MACE-MPA-0 (machine-learned potential) gives ScBiO2Te (I4mm) a unit-cell volume (10 atoms) of 185.7 Å³.
r²SCAN gives rock-salt zirconium carbide (Fm-3m) a unit-cell volume of 104.6 Å³ and a number of formula units Z of 4.
r²SCAN gives Zr2PtAl3 (P63/mmc) a unit-cell volume of 206.2 Å³ and a number of formula units Z of 2.
r²SCAN gives Au4AgGa (P2/m) a unit-cell volume of 103.1 Å³ and a number of atoms in the cell of 6.
PBEsol gives zinc-blende scandium nitride a unit-cell volume (8 atoms) of 113.4 Å³.
PBE predicts that BaCu2 (P6/mmm) has a unit-cell volume of 75.42 Å³ and a number of formula units Z of 1.
MACE-MPA-0 (machine-learned potential) gives Ca2Rh2Ag (C2/m) a unit-cell volume of 217.4 Å³ and a number of atoms in the cell of 10.
r²SCAN predicts that CsLiCdS2 (I-4m2) has a unit-cell volume (Z = 2) of 259.9 Å³ and a volume per atom of 25.99 Å³.